DFT results

Crystal & Space group & Functional & V/N [Å³ per atom] \\
\hline
monoclinic Ti$_{5}$Mo$_{3}$ & C2/m & r2SCAN+rVV10 & 16.1 \\
tetragonal Mg$_{2}$Rh$_{5}$AgB$_{2}$ & P4/mbm & r²SCAN & 13.3 \\